First-principles data

## MgNb2Co3Sb3 (space group Imm2, orthorhombic), temperature: 300
derived from AMSET without the carriers' screening of phonons (r2SCAN's bands fitted to HSE06's, with spin-orbit coupling), and from the phonons' Boltzmann equation (r2SCAN) results
ZT_max (p-type, T = 600 K, κph scaled from 300 K): 0.14